Simulation summary

When a fluorine interstitial defect in Co₁₃Ir₂ [P1̄, #2] is calculated with r2SCAN, the binding energy of one added F atom is -0.35 eV, the volume that one added F atom takes up is 13.2 Å³ and the change of the cell's net moment with one F atom added is 0.74 μB.